Simulation summary

We ran DFT (r2SCAN) on the Si 2p core level of Cu2ZnSiS4 (#7) (reference: silicon, in space group 227) and found that its VBM-referenced binding energy (BE) is 101.08 eV, its shift in binding energy is 2.29 eV, its initial-state shift is 1.91 eV and its screening contribution to the core-level shift is 0.39 eV. We ran DFT (r2SCAN) on CrZnAl2 (#123) and found that its average imaginary part of the interband relative permittivity (800–2500 nm) is 21. When Ca2ScRh5B2 (#127) is calculated with DFT (r2SCAN), the unscreened free-electron (Drude) plasma energy is 4.01 eV, the minimum unscreened plasma energy over polarizations is 3.92 eV, the lowest plasmon energy is 12.53 eV, the −ε1/ε2 at 633 nm is 0.10, the solar absorptance of an opaque sample is 43 % and the VLT (10 nm film) is 33 %. When In4NAs2Sb (#121) (0.5 GPa) is calculated with r²SCAN0, the calculated lowest direct bandgap is 0.716 eV. We ran DFT (r2SCAN) on Ba3InSb2O9 (P-3m1) and found that its calculated electronic band gap Eg with SOC included is 0.00 eV. We ran DFT (PBEsol) on Mn6Co7 (#166) (remark: doubtful: the run may have ended in a false, metastable or unconverged electronic or spin state) and found that its total magnetic moment per atom is 1.6 Bohr magnetons per atom. When KPbVO5 (C2/c) is calculated with r²SCAN shifted to the HSE06 gap, the long-wavelength refractive index is 2.05, the ε_inf is 4.20, the refractive index n (λ = 589 nm) is 2.14, the long-wavelength birefringence is 0.129, the birefringence at 589 nm is 0.153 and the Vd is 14. We ran DFT (r2SCAN) on Zr4C2SbP (#187) and found that its elastic modulus c11 is 220 GPa, its elastic modulus c12 is 129 GPa, its elastic modulus c13 is 109 GPa, its elastic modulus c33 is 285 GPa and its elastic modulus c44 is 116 GPa. When Zr2NbC3 (Pnma) is calculated with DFT (r2SCAN), the ε2 at 0.5 eV excluding the intraband (Drude) term is 41, the ε2 at 0.75 eV excluding the intraband (Drude) term is 13, the ε2 at 1 eV excluding the intraband (Drude) term is 8.1, the ε2 at 1.25 eV excluding the intraband (Drude) term is 6.5, the ε2 at 1.5 eV excluding the intraband (Drude) term is 6.2 and the ε2 at 2 eV excluding the intraband (Drude) term is 8.7. When LiCaCoH6 (F-43m) (+1% biaxial strain in the (110) plane) is calculated with M11-L, the calculated electronic band gap is 3.9 eV. We ran DFT (r2SCAN) on Rh2Si (#225) and found that its crystallographic density Dx is 8.98 g/cm3, its E_hull (compound itself excluded from the hull) is -29 meV atom⁻¹, its E_coh per atom is 5.93 eV per atom and its DOS at EF is 0.58 per eV per atom. As measured, Rh2Si (PbCl2 type, Pnma) has a density of 9.899 g/cm³ (X-ray density). When C4H5N9Zn (#14) is calculated with r²SCAN+rVV10 shifted to the HSE06 gap, the photon energy at which the direct absorption coefficient reaches 1 μm⁻¹ is 5.68 eV, the calculated energy difference ΔE (absorption onset minus band gap) is 0.06 eV, the photon energy at which the direct absorption coefficient reaches 10 μm⁻¹ is 6.60 eV, the linear absorption coefficient (direct transitions, 589 nm) is 0.00 per μm and the η_max of an ideal 0.5 μm thick solar cell (direct transitions only) is 0.0 %. When the 119Sn Mössbauer spectrum of Sr2SnS4 (Ama2) is calculated with r²SCAN+rVV10, the δIS (Sn, rel. to CaSnO3 or SnO2) is 1.29 mm/s, the Mössbauer quadrupole splitting of tin is -0.34 mm/s, the tin electric field gradient (Vzz) is 3.97 ×10²¹ V/m² and the EFG asymmetry (Sn) is 0.52. We ran DFT (PBEsol) on La2Au3Al4Ge (#115) (ε_[100] = -2%, uniaxial) and found that its cell volume per atom is 20 Å³/atom. When As on Se's site in As2Se3 (C2/m) (site 4i at 0.27 0 0.33) is calculated with r²SCAN+rVV10 with HSE06 band edges (remark: further charges may be stable), the (+/-) charge transition level above the VBM is 0.20 eV and the (+/-) charge transition level below the CBM is 0.86 eV. We ran DFT (r2SCAN) on BaSr7Nb8O24 (#221) and found that its shortest Nb–O bond length is 2.02 Å, its shortest Sr–O bond length is 2.83 Å and its shortest Ba–O bond length is 2.89 Å.